Simulation summary

* Zr10Ge6C (P-31m): r²SCAN free-carrier plasma frequency 2.3 eV, rms Fermi velocity 0.30 ×10⁶ m/s, density of states at the Fermi level for both spins 0.43 per eV per atom, λ 0.37, λ<sub>tr</sub> 0.39, energy below which phonons contribute 50% of the transport coupling constant λ<sub>tr</sub> 16 meV
* inverse perovskite Ti<sub>3</sub>InC: r²SCAN free-carrier plasma frequency 2.9 eV, rms Fermi velocity 0.28 ×10⁶ m/s, Allen–Dynes logarithmically averaged phonon energy 22 meV, root-mean-square phonon energy ħω_2 weighted by electron–phonon coupling 29 meV, EPC constant λ × second moment of the phonon energy ⟨ω²⟩ 240 meV², phonon energy at which the cumulative electron-phonon coupling λ(ω) reaches half its total 24 meV
* Zr2Sb (I4/mmm): r²SCAN plasma energy ħω_p along a 4.1 eV, plasma energy along the c axis 2.5 eV
* Pd<sub>5</sub>Au<sub>2</sub>In (I4/mmm, no. 139): r²SCAN free-carrier plasma frequency 4.3 eV, rms Fermi velocity 0.51 ×10⁶ m/s, Allen–Dynes logarithmically averaged phonon energy 10 meV, root-mean-square phonon energy ħω_2 weighted by electron–phonon coupling 13 meV, EPC constant λ × second moment of the phonon energy ⟨ω²⟩ 25 meV², phonon energy at which the cumulative electron-phonon coupling λ(ω) reaches half its total 11 meV